crystal	space group	theory	result
H5NF2	Imm2	rVV10	lowest optical phonon frequency at Γ (imaginary shown as negative) 102.9 cm^-1
CsNaZnS2	C2/c	r²SCAN	volume 26.2 A^3/atom
SrGdCuTeS2	Cmcm	HSE	calculated electronic band gap 1.51 eV
NaAg4F5	I4/m	r²SCAN	average Bader volume of Na 7.6 Å³; average Bader volume of Ag 16.8 Å³; average Bader volume of F 12.5 Å³
CrAm2SbO7	Imma	r2SCAN+U	average net Bader charge per Cr atom 1.91 e; average net Bader charge per Am atom 2.09 e; average net Bader charge per Sb atom 3.06 e; average net Bader charge per O atom -1.31 e
AsS5Cl	P1	r2SCAN+rVV10	absolute value of the nuclear quadrupole coupling constant of chlorine 50.8 MHz; highest-frequency Cl NQR line 25.4 MHz
CsTiNbVW8Si22N44	Pm	r²SCAN	volume 13.4 A^3/atom
Mg3Sc2Fe	P4/mmm	HSE	volume 20.4 A^3/atom